DFT results

1. C15H11NO2S6 in P-1: r²SCAN+rVV10 energy above the convex hull 306 meV/atom, cohesive energy (E_coh) 4.83 eV per atom, crystallographic density Dx 1.74 g/cm³
2. NbPbF6 in C2/m: DFT (r2SCAN) energy above the convex hull 76 meV/atom, cohesive energy (E_coh) 4.79 eV per atom, crystallographic density Dx 4.34 g/cm³, energy of formation including the spin-orbit interaction -2.926 eV per atom